DFT results

[r2SCAN+D3(BJ)] Se (selenium) (Pbam): unit-cell volume (4 atoms) = 98.13 Å³, volume per atom = 24.53 Å³
[r2SCAN+rVV10] La₄PS₃ (I4/mmm): cell volume V = 413.1 Å³, number of formula units Z = 2, volume per atom = 25.82 Å³
[AM05] ordered Cs₀.₅K₀.₅Au (P4/mmm): unit cell volume (4 atoms) = 135.3 Å³
[DFT-r2SCAN] MoAl (Pmma): unit cell volume (4 atoms) = 60.61 Å³
[PET-OMat-S (machine-learned potential)] CeAuGe (P6₃mc): volume of the unit cell = 137.8 Å³, number of atoms in the cell = 6
[DFT-PBE] SnSi7Ge3C5 (Cm): volume of the unit cell = 472.4 Å³, number of formula units Z = 2
[DFT-r2SCAN] SrRu₂Si (Cmcm): unit cell volume = 305.6 Å³, number of atoms in the cell = 16
[r2SCAN+U] SrVF5 (C2/c): unit-cell volume (Z = 4) = 450.5 Å³, volume per atom = 16.09 Å³